Within DFT-PBE, NbRh (space group P4/mmm, No. 123) is found to have a unit-cell volume (Z = 1) of 31.74 Å³. PbRh2S6 (space group P-31m, No. 162) was studied in SevenNet-l3i5 (machine-learned potential) (remark: doubtful: it relaxed to a cell whose proportions differ from the given one's by over 8%), where its unit-cell volume equals 182.1 Å³, its number of atoms in the cell equals 9 and its volume per atom equals 20.23 Å³.